formula; symmetry; theory; result
TlAg2BiI6; R3; r2SCAN+rVV10; "unit-cell volume (hexagonal axes) 1127 Å³; number of atoms in the cell 30"
MgIn2Se4 (magnesium indium selenide); I-4, No. 82; r2SCAN meta-GGA; "cell volume V 404.0 Å³; number of formula units Z 2"
GaAl4P4As; Imm2, No. 44; HSE06 hybrid DFT; unit cell volume (20 atoms) 418.1 Å³
Ti2VBi; P4/mmm, No. 123; GGA-PBEsol; "unit cell volume 69.06 Å³; number of formula units Z 1"